Simulation summary

Q: What does DFT-PBEsol give for orthorhombic Cu₂SeSO₈ [Amm2, no. 38] (remark: another spin order may be lower)?
A: The magnetic moment is 2.00 μB per formula unit.

Task: estimate the DFT-PBEsol result for tetragonal intermetallic TaMoMn<sub>4</sub>Al<sub>2</sub> [P4/mmm].
Answer: magnetic moment 2.99 μB per formula unit

Q: What does DFT-r2SCAN give for tetragonal cobalt aluminum silicide (CoAlSi) [P4/nmm]?
A: The magnetic moment is 0.00 μB per formula unit.

Q: What does DFT-r2SCAN give for hexagonal intermetallic CaPd<sub>3</sub>Be<sub>2</sub> [P6/mmm]?
A: The magnetic moment is 0.00 μB per formula unit.

Task: estimate the DFT-r2SCAN result for monoclinic intermetallic Sc<sub>8</sub>CuAg<sub>2</sub> [C2/m].
Answer: magnetic moment 0.00 μB per formula unit

Q: What does DFT-PBEsol give for tetragonal intermetallic Mn<sub>2</sub>CoNi<sub>9</sub> [P4/mmm]?
A: The magnetic moment is 13.73 μB per formula unit.

Q: What does DFT-PBEsol give for monoclinic intermetallic Cu<sub>3</sub>Rh<sub>2</sub>PtNi<sub>2</sub> [Cm] (remark: another spin order may be lower)?
A: The magnetic moment is 1.31 μB per formula unit.

Q: What does HSE06+D3 give for HgCr2S4 [Fd-3m] (remark: D3 may have made this false)?
A: The magnetic moment is 6.00 μB per formula unit.

Task: estimate the DFT-PBEsol result for trigonal tungsten carbide (W<sub>2</sub>C) [P-31m].
Answer: magnetic moment 0.00 μB per formula unit

Q: What does DFT-HSE06 give for pyrite-type ZnSe<sub>2</sub>?
A: The magnetic moment is 0.00 μB per formula unit.

Task: estimate the r2SCAN+D4 result for triclinic Al<sub>2</sub>Si<sub>3</sub>O<sub>8</sub>(OH)<sub>2</sub>·H<sub>2</sub>O [P1].
Answer: magnetic moment 0.00 μB per formula unit

Task: estimate the DFT-PBEsol result for La4In3 [R-3].
Answer: magnetic moment 0.00 μB per formula unit

Task: estimate the DFT-r2SCAN result for cubic intermetallic TiMoRe<sub>2</sub> [Fm-3m].
Answer: magnetic moment 0.00 μB per formula unit

Q: What does DFT-r2SCAN give for monoclinic V<sub>3</sub>Se<sub>2</sub>S<sub>2</sub> [Cm] (remark: another spin order may be lower)?
A: The magnetic moment is 2.06 μB per formula unit.

Q: What does DFT-PBEsol give for tetragonal intermetallic FeIr<sub>4</sub> [I4/m] (remark: not the ground state)?
A: The magnetic moment is 2.54 μB per formula unit.

Task: estimate the DFT-r2SCAN result for La4CuO7 [C2/m].
Answer: magnetic moment 0.00 μB per formula unit